Simulation summary

When Ge3NiSr in I4mm is calculated with PBEsol+DMFT, the electronic specific-heat coefficient γ is 4.550 mJ/(mol K²).

When Mg5Ti3 in Pmmm is calculated with PBEsol+DMFT, the electronic specific-heat coefficient γ is 40.616 mJ/(mol K²).

When NbS6TiV in Cm is calculated with PBEsol+DMFT, the electronic specific-heat coefficient γ is 23.688 mJ/(mol K²).

We ran PBEsol+DMFT on CoIrPt2Si2 in P-4m2 and found that its electronic specific-heat coefficient γ is 13.284 mJ/(mol K²).

We ran PBEsol+DMFT on the (0001) surface of Co3Zn2Ge2 in R-3m (6.4 Å film) and found that its electronic specific-heat coefficient γ is 10.927 mJ/(mol K²).

We ran PBEsol+DMFT on Ti5In2Bi in I4/mmm and found that its electronic specific-heat coefficient γ is 21.864 mJ/(mol K²).

We ran PBEsol+DMFT on Fe2InTi2 in P4/mbm and found that its electronic specific-heat coefficient γ is 26.825 mJ/(mol K²).

When ordered MoSn1.5Ge0.5 in Fmm2 is calculated with PBEsol+DMFT, the electronic specific-heat coefficient γ is 3.483 mJ/(mol K²).

We ran PBEsol+DMFT on Ni13Pd3 in P-6m2 (at 10 GPa) and found that its electronic specific-heat coefficient γ is 328.5 mJ/(mol K²).

We ran PBEsol+DMFT on NbV3Se8 in Imm2 and found that its electronic specific-heat coefficient γ is 67.07 mJ/(mol K²).

When IrNb3 in Pm-3n is calculated with PBEsol+DMFT, the electronic specific-heat coefficient γ is 8.204 mJ/(mol K²).

We ran PBEsol+DMFT on CoTi8Zn3 in P4/mmm ([110], [001] shear strain component = +3%) and found that its electronic specific-heat coefficient γ is 31.80 mJ/(mol K²).